- CHf6N (space group P-31c, no. 163): r²SCAN wavelength of the dip in R(λ) 630 nm, reflectance at the dip minimum 48 %
- AuBaGa2 (space group Cmcm, no. 63): r²SCAN wavelength of the dip in R(λ) 420 nm, reflectance at the dip minimum 45 %
- As5La4Sr (space group Immm, no. 71): r2SCAN+rVV10 wavelength of the dip in R(λ) 460 nm, reflectance at the dip minimum 26 %
- AsBaPRh2 (space group I4mm, no. 107): r²SCAN wavelength of the dip in R(λ) 480 nm, reflectance at the dip minimum 35 %
- ZrTe2 (space group P63mc): r2SCAN+rVV10 wavelength of the dip in R(λ) 500 nm, reflectance at the dip minimum 22 %
- Se3Ta10Te (space group P4mm, no. 99): r2SCAN+rVV10 wavelength of the dip in R(λ) 420 nm, reflectance at the dip minimum 41 %
- MoSi2-type AlAu2: r²SCAN wavelength of the dip in R(λ) 520 nm, reflectance at the dip minimum 56 %
- Y4NiRh (space group C2/c): r²SCAN wavelength of the dip in R(λ) 470 nm, reflectance at the dip minimum 45 %
- Ga2HfZr (space group Amm2, no. 38): r²SCAN wavelength of the dip in R(λ) 480 nm, reflectance at the dip minimum 38 %
- Gd2Ge2OSr2 (space group I4/mmm, no. 139): r²SCAN wavelength of the dip in R(λ) 580 nm, reflectance at the dip minimum 34 %
- Ca5AuGa2 (space group I4/mcm): r²SCAN wavelength of the dip in R(λ) 630 nm, reflectance at the dip minimum 57 %
- Hf4Ru7Si6 (space group Im-3m, no. 229): r²SCAN wavelength of the dip in R(λ) 410 nm, reflectance at the dip minimum 49 %